DFT results

[optB88-vdW] Co5V4Mg [P4/mmm] (remark: another spin order may be lower): net moment = 6.54 μB per formula unit
[optB86b-vdW] Y2Te3 (yttrium(III) telluride) [Cmcm]: total spin moment = 0.00 μB/formula unit
[r2SCAN] Ta2ZrC2 [Immm]: net moment = 0.00 μB/formula unit
[r2SCAN+rVV10] Ge7SbTe6 [R-3]: net magnetic moment = 0.00 μB per formula unit
[r2SCAN+rVV10] CaGaAlSe4 [I-4]: magnetic moment = 0.00 μB per formula unit
[PBEsol] AlMo2B2 [P4/mbm]: net moment = 0.00 μB/formula unit
[r2SCAN+rVV10] InCo2LiS4 [P-3m1]: total magnetic moment = 0.00 μB/formula unit
[HSE06] Lu2CaBaO5 [Cmcm]: magnetic moment per formula unit = 0.00 μB
[N12] Nb2Co [I4/mmm]: total spin moment = 0.40 μB/formula unit
[PBEsol] Bi2FeNaO6 [R3] (remark: other calculations of this phase find no net moment): net moment = 4.89 μB/formula unit
[PBE] Mn21In2B6 [Fm-3m] (remark: another spin order may be lower): total magnetic moment = 23.00 μB per formula unit
[OFR2] Co8TiY3 [R3m] (remark: doubtful; another spin order may be lower): net magnetic moment = 6.79 μB/formula unit
[PBE] Y4Ni13C4 [Cmmm]: magnetic moment = 0.00 μB/formula unit
[PBE] Sb2TiFeO6 [Pmm2] (remark: not the ground state): total spin moment per formula unit = 4.11 μB
[r2SCAN] AlLa3C [Imma]: total magnetic moment per formula unit = 0.00 μB
[r2SCAN] La2Os [Pnma]: total spin moment = 0.00 μB per formula unit
[r2SCAN+U+rVV10] Ti5Pb9O28 [P-1]: total magnetic moment = 0.00 μB per formula unit
[r2SCAN+U+rVV10] NiSb2F12 (nickel(II) hexafluoroantimonate) [P-1]: magnetic moment = 0.00 μB per formula unit
[r2SCAN+U+rVV10] Sc2V2O7 [C2/m]: magnetic moment = 2.00 μB per formula unit
[HSE06] Cu6Pt7NiCo2 [P1] (remark: another spin order may be lower): net moment per formula unit = 6.61 μB
[HSE06] Mn3MgSeSTe2 [Cm] (remark: another spin order may be lower): total magnetic moment = 15.00 μB/formula unit
[r2SCAN+rVV10] SnMnNa2Te4 [C2]: net moment = 0.00 μB/formula unit
[r2SCAN+rVV10] Nb2Pd3Se8 [Pbam]: net moment = 0.00 μB/formula unit
[r2SCAN] AlFeLi2O4 [Pc] (remark: other calculations of this phase find no net moment): total spin moment = 5.00 μB/formula unit